First-principles data

Q: What does DFT-LDA give for Sn3C2Ge (space group I-4m2)?
A: The cell volume V is 223.8 Å³ and the number of atoms in the cell is 12.

Task: estimate the r2SCAN meta-GGA result for Mn9O8Cl2 (space group P1).
Answer: cell volume V (19 atoms) 267.1 Å³

Task: estimate the DFT-LDA result for Mo8V (space group I4/mmm).
Answer: cell volume V 266.0 Å³ and number of atoms in the cell 18

Task: estimate the HSE12 result for AlCoRu (space group Cmcm).
Answer: cell volume V (12 atoms) 158.7 Å³

Task: estimate the r2SCAN+SOC result for Ti4TaC4 (space group I4/m).
Answer: cell volume V (18 atoms) 205.8 Å³

Q: What does DFT-LDA give for GaAg (space group Pm-3m)?
A: The cell volume V (2 atoms) is 32.87 Å³.

Q: What does OFR2 give for Re5V3 (space group P4/mmm)?
A: The cell volume V is 111.2 Å³ and the number of atoms in the cell is 8.

Task: estimate the r2SCAN+rVV10 result for MgSO4·H2O (space group C2/c).
Answer: cell volume V (Z = 4) 348.5 Å³ and volume per atom 9.680 Å³